First-principles data

According to r2SCAN, Ag16Mg7Ga8SnF56 (space group C2/m) has a unit cell volume (Z = 2) of 2304 Å³.

At the SevenNet-l3i5 (machine-learned potential) level, Ir₃Zn₄ (space group R-3m) shows a unit cell volume (hexagonal axes, Z = 3) of 323.9 Å³ and a volume per atom of 15.42 Å³.

According to revPBE+D3, BaB₆ (space group Pm-3m) has a unit cell volume of 75.81 Å³ and a number of atoms in the cell of 7.

At the PBEsol level, SrPbF₆ (space group R-3) shows a unit cell volume (hexagonal axes) of 326.2 Å³ and a number of atoms in the cell of 24.

According to optB86b-vdW, Heusler Rh2MnSn (space group Fm-3m) has a unit cell volume of 242.4 Å³ and a number of formula units Z of 4.

According to PET-OMat-S (machine-learned potential), ZrTiNbAu (space group P4mm) has a unit cell volume (Z = 1) of 75.05 Å³ and a volume per atom of 18.76 Å³.

At the PBEsol level, MgZnO₂ (space group P3m1) shows a unit cell volume (4 atoms) of 47.31 Å³.

At the r2SCAN level, Ba₄Ga₃Pb (space group Pmm2) shows a unit cell volume of 297.8 Å³ and a number of atoms in the cell of 8.

At the PBE0 level, HfO₂ (space group Pca2₁) shows a unit cell volume (Z = 4) of 133.7 Å³ and a volume per atom of 11.14 Å³.

At the SevenNet-l3i5 (machine-learned potential) level, Mg₆SiO₈ (space group P6₃mc) shows a unit cell volume of 443.6 Å³ and a number of formula units Z of 2.

At the r2SCAN level, CaHg₂O₃ (space group C2/m) shows a unit cell volume of 416.2 Å³ and a number of formula units Z of 4.

According to PBE, GaAl₂PAs₂ (space group P3m1) has a unit cell volume of 136.8 Å³ and a number of formula units Z of 1.

According to r2SCAN, Ta₅VFe₄ (space group P4/mmm) has a unit cell volume of 146.4 Å³, a number of atoms in the cell of 10 and a volume per atom of 14.64 Å³.

According to PET-MAD-S 1.6 (machine-learned potential), In₃Al₂P₄Sb (space group R3m) has a unit cell volume (hexagonal axes) of 753.4 Å³ and a number of formula units Z of 3.

At the rSCAN level, fcc Li shows a unit cell volume of 84.28 Å³, a number of atoms in the cell of 4 and a volume per atom of 21.07 Å³.

According to r2SCAN, BaMg₃Ag₂ (space group P6/mmm) has a unit cell volume (Z = 3) of 459.7 Å³.